Within GGA-PBEsol, In₄SnTe₄ (Pa-3) is found to have an orientationally averaged effective hole mass (harmonic average) of 0.220 m_e, an isotropic shear modulus μ (Hill approximation) of 5.35 GPa, an aggregate Young's modulus Y (VRH) of 14.75 GPa, an elastic stiffness coefficient c11 of 21.33 GPa and an elastic stiffness coefficient c12 of 20.02 GPa.